Computed values

α-ThSi2-type LaGe2 (I4_1/amd, tetragonal) by r²SCAN -> unit cell volume 289.6 Å³, number of atoms in the cell 12
α-AlF3 (R-3c) by vdW-DF-C09 -> cell volume V (hexagonal axes) 244.0 Å³, number of formula units Z 6
wurtzite MgO (P6_3mc, hexagonal) by GGA-PBEsol -> unit-cell volume 47.47 Å³, number of formula units Z 2
Mg (Im-3m) by GGA-PBEsol -> cell volume V 44.87 Å³, number of atoms in the cell 2
Ag3NpCl7 (Cm) by r2SCAN+rVV10 -> unit-cell volume (Z = 2) 596.2 Å³
KTl2NiBr6 (P2_1/c, monoclinic) by r2SCAN+U+rVV10 -> unit-cell volume 597.0 Å³, number of atoms in the cell 20, volume per atom 29.85 Å³
InGa3Sb3As (P3m1, trigonal) by GGA-PBEsol -> cell volume V 228.4 Å³, number of formula units Z 1, volume per atom 28.54 Å³
AgCuZnSiTe2Se2 (P1) by r2SCAN+D4 -> cell volume 199.7 Å³, number of atoms in the cell 8
SrPF (Cmcm) by r2SCAN+D3(BJ) -> cell volume 226.2 Å³, number of formula units Z 4
Ca7Pb6La2Ge6Si3O34 (Pm, monoclinic) by r²SCAN -> cell volume (Z = 1) 878.7 Å³
KMgCdInSe2S2 (C2, monoclinic) by HSE06 -> unit cell volume 457.8 Å³, number of atoms in the cell 16
NaLi5B2N4 (Cmcm, orthorhombic) by r²SCAN -> volume of the conventional unit cell 476.6 Å³, number of atoms in the cell 48
PtIr2Cu (P4/mmm, tetragonal) by HSE06 -> volume of the conventional unit cell 55.15 Å³, number of atoms in the cell 4
Ti3O (R-3c, rhombohedral) by mBEEF -> cell volume (hexagonal axes) 324.6 Å³, number of atoms in the cell 24
Sr2RhC2 (P-3m1, trigonal) by r²SCAN -> unit cell volume 104.8 Å³, number of formula units Z 1
RbK4AgO2Te (P4/mmm) by AM05 -> unit cell volume (Z = 1) 278.8 Å³